SrBi2As2 in R-3m by r2SCAN+rVV10 -> real part of the dielectric function at 633 nm 10, imaginary part of the dielectric function at 633 nm 11
YMgPt4Al2 in R-3m by r2SCAN -> real part of the dielectric function at 633 nm -13, imaginary part of the dielectric function at 633 nm 19
InTa₅S₈ in C2/m by r2SCAN -> real part of the dielectric function at 633 nm 7.0, imaginary part of the dielectric function at 633 nm 12
Sc2C in R-3m by r2SCAN -> real part of the dielectric function at 633 nm 2.3, imaginary part of the dielectric function at 633 nm 11
Sr₃Bi₂O in Cmcm by r2SCAN+rVV10 -> real part of the dielectric function at 633 nm 3.0, imaginary part of the dielectric function at 633 nm 1.6
Ca₂Pd₄ZnSb₃ in P-4m2 by r2SCAN -> real part of the dielectric function at 633 nm -6.6, imaginary part of the dielectric function at 633 nm 9.8
BaAg6As2 in P4/mmm by r2SCAN -> real part of the dielectric function at 633 nm -2.0, imaginary part of the dielectric function at 633 nm 9.2
NbV in Pm-3m by r2SCAN -> real part of the dielectric function at 633 nm 0.40, imaginary part of the dielectric function at 633 nm 23
Ba₂RhZn in P2₁/m by r2SCAN -> real part of the dielectric function at 633 nm 1.4, imaginary part of the dielectric function at 633 nm 14
SrZrZn4 in P6/mmm by r2SCAN -> real part of the dielectric function at 633 nm 5.9, imaginary part of the dielectric function at 633 nm 19
ErCuGe in P63mc by r2SCAN -> real part of the dielectric function at 633 nm 7.4, imaginary part of the dielectric function at 633 nm 44
SrNi₂Cu in R-3m by r2SCAN -> real part of the dielectric function at 633 nm -3.2, imaginary part of the dielectric function at 633 nm 14